Simulation summary

Q: What does r2SCAN give for IrNi3La2Ge4 in P-4m2?
A: The average atomic basin volume of lanthanum from Bader analysis is 20.3 Å^3, the average atomic basin volume of nickel from Bader analysis is 14.4 Å^3, the average atomic basin volume of iridium from Bader analysis is 21.8 Å^3 and the average atomic basin volume of germanium from Bader analysis is 17.1 Å^3.

Task: estimate the r2SCAN result for Zr2Se in C2/m.
Answer: average atomic basin volume of zirconium from Bader analysis 19.5 Å^3 and average atomic basin volume of selenium from Bader analysis 29.6 Å^3

Task: estimate the r2SCAN+rVV10 result for PuCe2Cs3Te6 in C2/m.
Answer: average atomic basin volume of cesium from Bader analysis 40.9 Å^3, average atomic basin volume of cerium from Bader analysis 23.2 Å^3, average atomic basin volume of plutonium from Bader analysis 23.9 Å^3 and average atomic basin volume of tellurium from Bader analysis 51.0 Å^3

Q: What does r2SCAN give for Zr2FePdCu2In2 in P-4m2?
A: The average atomic basin volume of zirconium from Bader analysis is 14.4 Å^3, the average atomic basin volume of iron from Bader analysis is 16.1 Å^3, the average atomic basin volume of palladium from Bader analysis is 20.2 Å^3, the average atomic basin volume of copper from Bader analysis is 15.5 Å^3 and the average atomic basin volume of indium from Bader analysis is 18.8 Å^3.

Q: What does r2SCAN give for ULi4O5 in I4/m?
A: The average atomic basin volume of lithium from Bader analysis is 3.0 Å^3, the average atomic basin volume of uranium from Bader analysis is 13.9 Å^3 and the average atomic basin volume of oxygen from Bader analysis is 14.7 Å^3.

Task: estimate the r2SCAN+rVV10 result for ScBaLiCl6 in P-31c.
Answer: average atomic basin volume of lithium from Bader analysis 3.6 Å^3, average atomic basin volume of barium from Bader analysis 27.9 Å^3, average atomic basin volume of scandium from Bader analysis 9.6 Å^3 and average atomic basin volume of chlorine from Bader analysis 33.3 Å^3

Q: What does r2SCAN+rVV10 give for Ce2H2IBr3 in P3m1?
A: The average atomic basin volume of cerium from Bader analysis is 19.6 Å^3, the average atomic basin volume of hydrogen from Bader analysis is 8.3 Å^3, the average atomic basin volume of iodine from Bader analysis is 42.4 Å^3 and the average atomic basin volume of bromine from Bader analysis is 35.7 Å^3.

Q: What does r2SCAN give for Li2PdH2 in I4/mmm?
A: The average atomic basin volume of lithium from Bader analysis is 3.4 Å^3, the average atomic basin volume of palladium from Bader analysis is 22.6 Å^3 and the average atomic basin volume of hydrogen from Bader analysis is 9.7 Å^3.

Task: estimate the r2SCAN result for EuO(OH) (europium oxyhydroxide) in P21/m.
Answer: average atomic basin volume of europium from Bader analysis 15.2 Å^3, average atomic basin volume of oxygen from Bader analysis 14.7 Å^3 and average atomic basin volume of hydrogen from Bader analysis 2.8 Å^3

Q: What does r2SCAN give for AgInS2O8 in R-3?
A: The average atomic basin volume of silver from Bader analysis is 19.4 Å^3, the average atomic basin volume of indium from Bader analysis is 11.2 Å^3, the average atomic basin volume of sulfur from Bader analysis is 3.4 Å^3 and the average atomic basin volume of oxygen from Bader analysis is 13.8 Å^3.

Q: What does r2SCAN give for InRh5Mg4 in P4/mmm?
A: The average atomic basin volume of magnesium from Bader analysis is 5.2 Å^3, the average atomic basin volume of rhodium from Bader analysis is 23.2 Å^3 and the average atomic basin volume of indium from Bader analysis is 14.6 Å^3.

Task: estimate the r2SCAN result for MnCu2GeTe2S2 in Fmm2.
Answer: average atomic basin volume of copper from Bader analysis 15.2 Å^3, average atomic basin volume of manganese from Bader analysis 15.3 Å^3, average atomic basin volume of germanium from Bader analysis 17.1 Å^3, average atomic basin volume of tellurium from Bader analysis 35.2 Å^3 and average atomic basin volume of sulfur from Bader analysis 25.2 Å^3